r²SCAN run on Y2S2Te in Immm finished: volume of the conventional unit cell = 303.0 Å³, number of formula units Z = 2, volume per atom = 30.30 Å³
rVV10 run on W₆TeS₃ in No. 38 finished: volume of the conventional unit cell = 367.5 Å³, number of formula units Z = 2
r2SCAN+rVV10 run on FeVO₄ in No. 22 finished: volume of the conventional unit cell = 259.8 Å³, number of atoms in the cell = 24
GGA-PBE run on PtSn₄ in No. 68 finished: volume of the conventional unit cell (Z = 4) = 495.6 Å³